Calculated properties

Crystal & Symmetry & System & Method & Remark & Result \\
\hline
wurtzite gallium(III) nitride & - & F–Mn defect pair (F_i–Mn_Ga) & HSE06 hybrid DFT & Mn_Ga–F_i can rearrange into a lower defect; shallow levels aren't counted & q_max (most positive stable charge) 2 e; lowest stable charge state q_min -2 e \\
4H-SiC & P63mc & P on Si's site next to a vacancy of Si & HSE06 hybrid DFT & P_Si–v_Si(+1) can rearrange into a lower defect; P_Si–v_Si can rearrange into a lower defect; shallow levels aren't counted & q_max (most positive stable charge) 1 e \\
monoclinic gallium(III) oxide & - & Li–Ca defect pair (Li_i–Ca_Ga) & HSE06 hybrid DFT & shallow levels aren't counted & q_max (most positive stable charge) 1 e; lowest stable charge state q_min 0 e \\